Hg₃SiO₂F₆ in P-3m1, no. 164
functional: HSE06+D3
conventional cell volume: 187.4 Å³
number of formula units Z: 1

WN2 in Fd-3m
functional: PBEsol
unit cell volume (24 atoms): 613.2 Å³
volume per atom: 25.55 Å³

NbCo in R-3m, no. 166
functional: r²SCAN
unit-cell volume (hexagonal axes): 89.08 Å³
number of formula units Z: 3

MgAg in R-3m
functional: MACE-MPA-0 (machine-learned potential)
unit cell volume (hexagonal axes): 111.0 Å³
number of formula units Z: 3
volume per atom: 18.50 Å³

PtNi₂ in I4/mmm, no. 139
functional: MEAM (force field)
remark: doubtful: it relaxed to a cell whose proportions differ from the given one's by over 8%
conventional cell volume (6 atoms): 74.93 Å³

Nb₅C₄ in C2/m, no. 12
functional: r²SCAN
unit cell volume (18 atoms): 222.3 Å³

MgLuNi4 in F-43m
functional: r²SCAN
cell volume (Z = 4): 325.5 Å³

TiRe in Cmmm, no. 65
functional: PET-OMat-S (machine-learned potential)
conventional cell volume: 61.20 Å³
number of formula units Z: 2
volume per atom: 15.30 Å³

MgYZnGe₂ in P3m1, no. 156
functional: PBEsol
volume of the conventional unit cell (Z = 1): 104.9 Å³

AgCdIn in Fmmm, no. 69
functional: SevenNet-l3i5 (machine-learned potential)
unit-cell volume: 539.6 Å³
number of atoms in the cell: 24

Rb2CeAg2Se4 in C2/m
functional: r2SCAN+rVV10
unit cell volume (18 atoms): 503.3 Å³

Sr₂Ag₃Sn₆ in P-62m, no. 189
functional: r²SCAN
cell volume V: 300.6 Å³
number of atoms in the cell: 11

NaCu2VS4 in P-42m
functional: r²SCAN
cell volume (Z = 1): 181.8 Å³

LaFeGe in P4/nmm, no. 129
functional: r²SCAN
volume of the conventional unit cell (Z = 2): 123.8 Å³

Se₃Br₂ in C2, no. 5
functional: r2SCAN+rVV10
cell volume (10 atoms): 293.6 Å³

thulium orthoferrite (TmFeO₃) in Pnma, no. 62
functional: r2SCAN+rVV10
unit cell volume: 215.6 Å³
number of formula units Z: 4

O1-cobalt dioxide
functional: r²SCAN
volume of the unit cell: 30.66 Å³
number of formula units Z: 1

Ba₂EuUO₆ in P2₁/c, no. 14
functional: r²SCAN
unit-cell volume (Z = 2): 339.8 Å³

Cd9Li in Pmmm
functional: optPBE-vdW
remark: doubtful: it relaxed to a cell whose proportions differ from the given one's by over 8%
unit cell volume (Z = 1): 228.0 Å³

BeCdHgSe₃ in Cm, no. 8
functional: PBEsol
unit-cell volume: 288.6 Å³
number of atoms in the cell: 12
volume per atom: 24.05 Å³

Mg₄TeSe₃ in P-43m, no. 215
functional: MACE-MPA-0 (machine-learned potential)
unit-cell volume: 229.8 Å³
number of formula units Z: 1
volume per atom: 28.73 Å³

Sr₃Mg₃SeTeS₄ in C2, no. 5
functional: r²SCAN
unit cell volume: 1173 Å³
number of formula units Z: 4

Nb4P5 in I4/m
functional: r²SCAN
volume of the conventional unit cell (18 atoms): 308.5 Å³
volume per atom: 17.14 Å³

Cd4HgTe5 in Cm
functional: PET-OMat-S (machine-learned potential)
unit-cell volume: 729.7 Å³
number of formula units Z: 2